{"compound": "benitoite-type BaSi4O9", "system": "at 300 K", "method": "r2SCAN", "κ_L [W/(m K)]": 5.1, "isotopically pure lattice thermal conductivity [W/(m K)]": 5.2, "κ_lat (grain size 100 nm) [W/(m K)]": 4.2, "thermal diffusivity α (lattice only) [mm²/s]": 2.4, "heat capacity at constant volume (C_v) [MJ/(m³ K)]": 2.10, "heat-capacity-weighted anharmonic phonon linewidth as a percentage of frequency": 1.3}
{"compound": "CrScLa2S6", "space_group": "P2_1/c, No. 14", "system": "at 300 K", "method": "r2SCAN", "lattice thermal conductivity along the a axis [W/(m K)]": 2.3, "lattice thermal conductivity along the b axis [W/(m K)]": 2.9, "phonon thermal conductivity parallel to c [W/(m K)]": 2.9}
{"compound": "Fe8MnZn3O16", "space_group": "P-4m2, No. 115", "system": "at 300 K", "method": "r²SCAN+U", "κ_L [W/(m K)]": 18, "isotopically pure lattice thermal conductivity [W/(m K)]": 18, "κ_lat (grain size 100 nm) [W/(m K)]": 7.6, "thermal diffusivity α (lattice only) [mm²/s]": 6.1, "heat capacity at constant volume (C_v) [MJ/(m³ K)]": 2.98, "heat-capacity-weighted anharmonic phonon linewidth as a percentage of frequency": 1.9}
{"compound": "delafossite CoCuO2", "space_group": "R-3m, No. 166", "system": "at 600 K", "method": "r²SCAN+U", "lattice thermal conductivity along the a axis [W/(m K)]": 47, "lattice thermal conductivity along the b axis [W/(m K)]": 47, "phonon thermal conductivity parallel to c [W/(m K)]": 47}